DFT results

1. HgCd2Te3 (Cc, monoclinic): r2SCAN+rVV10 vib. entropy (50 K) 75.0 J/(mol K), vib. entropy (100 K) 148.2 J/(mol K), vib. entropy (200 K) 242.4 J/(mol K), vib. entropy (298 K) 300.0 J/(mol K), vib. entropy (600 K) 403.2 J/(mol K), vib. entropy (1000 K) 479.4 J/(mol K)
2. Ag6(PF6)F6 (R-3, rhombohedral): r2SCAN meta-GGA heat capacity C_v at 50 K 169 J/(mol K), heat capacity C_v at 100 K 262 J/(mol K), heat capacity C_v at 200 K 359 J/(mol K), heat capacity C_v at 298 K 405 J/(mol K), heat capacity C_v at 600 K 452 J/(mol K), heat capacity C_v at 1000 K 466 J/(mol K)
3. Co2NiIn3 (I4/mmm), I4/mmm order with 67% unlike pairs: PBEsol+DMFT electronic specific heat coefficient 24.120 mJ/(mol K²)
4. NbMo3 (P4/mmm, tetragonal): PET-OMAD-S (machine-learned potential) S_298.15 115.80 J/(mol K)